Computed values

Calculations on tetragonal SrRhPdGe2 (space group I-4m2, #119) with r²SCAN yield a spectral width of the indefinite-permittivity range of 0.00 eV and an average imaginary part of the interband relative permittivity (800–2500 nm) of 25.

With r2SCAN+rVV10, we obtain for amorphous La50Al40Hf10 oxynitride with 31% N (remark: a learned potential made the glass) a specific heat capacity in the harmonic approximation at 500 K of 0.439 kJ/(kg K) and a specific heat capacity in the harmonic approximation at 600 K of 0.454 kJ/(kg K).

With HSE06, we obtain for monoclinic RbKMnCl4 (space group P21/m, #11) a maximum absolute site-projected moment within Mn spheres of 4.31 μ_B.

Calculations on rhombohedral Ag2CrIO6 (space group R3, #146) with r²SCAN yield a formation enthalpy of -0.81 eV per atom.

Calculations on cubic Ti6Rh7Ga16 (space group Fm-3m, #225) with r²SCAN yield a reflectance at 450 nm of 45 %, a reflectance at 550 nm of 58 %, a reflectance at 633 nm of 61 % and a reflectance at 650 nm of 61 %.

With r²SCAN, we obtain for orthorhombic GdNiSn (space group Pnma, #62) a Fermi-level density of states of 0.63 per eV per atom.

With r²SCAN, we obtain for YZr3Ru4 (space group R-3m) a G of 78.6 GPa, a Young's modulus of 204 GPa, a Poisson ratio of 0.30, a ρ of 8.91 g/cm3, a hydrostatic bulk modulus of 170 GPa and a universal anisotropy index A^U of 0.54.

With r²SCAN, we obtain for hexagonal Hf2NiAsP (space group P63/mmc, #194) a mean atomic volume of 16.2 Å3/atom.